First-principles data

r2SCAN+DMFT at 600 K with a fixed double counting, paramagnetic predicts that CrMn3MoSc [No. 186] (double counting: fixed, bands: r2scan, kelvin: 600) has a band gap of the paramagnetic state from DMFT of 0.0 eV, a maximum persistent local moment μ_loc (one Cartesian component, paramagnetic DMFT) of 0.84 μ_B and a largest DMFT instantaneous local moment m_inst along the spin quantisation axis of 2.26 μ_B. r2SCAN+rVV10 predicts that C8H11N5O3 [P-1] has an electron occupation of the 2p subshell per carbon atom of 2.4, a band center ε_2p − E_VBM of occupied C states of -5.85 eV, an electron occupation of the 1s subshell per hydrogen atom of 0.6, a band center ε_1s − E_VBM of occupied H states of -6.25 eV, an electron occupation of the 2p subshell per oxygen atom of 4.7 and a band center ε_2p − E_VBM of occupied O states of -3.27 eV.